Computed values

formula & symmetry & theory & result \\
\hline
ErK3Si2O7 & P63/mcm & r2SCAN & avg. Bader vol. (K) 19.4 Å^3; avg. Bader vol. (Er) 12.9 Å^3; avg. Bader vol. (Si) 2.8 Å^3; avg. Bader vol. (O) 16.8 Å^3 \\
Ru6WSc5 & Cmmm & r2SCAN & Sc 3d partial density of states at the Fermi level per eV per Sc atom 0.27; W 5d partial density of states at the Fermi level per eV per W atom 0.45; Ru 4d partial density of states at the Fermi level per eV per Ru atom 0.31 \\
Al/Ge(110) contact & - & r2SCAN & interfacial energy per unit area (γ_int) 0.852 J/m2 \\
W5Pb & Cmmm & r2SCAN & lowest zone-center optical phonon frequency (negative if imaginary) 27.10 cm-1 \\